[r²SCAN] La2CuNiO6 (R-3): unit cell volume (hexagonal axes, Z = 3) = 340.2 Å³
[r²SCAN] Y3GaGe (Pnma): cell volume (Z = 4) = 533.6 Å³